Cs2KOI (P4/mmm, #123); HSE06; calculated smallest direct gap 1.554 eV
alpha-gallium nitride, (11-20)-plane biaxial strain: +3%, cell clamped out of plane; DD-r²SCANH; calculated smallest direct gap 3.029 eV [experimental value: unstrained GaN (P63mc): band gap 3.36 eV (300 K, direct)]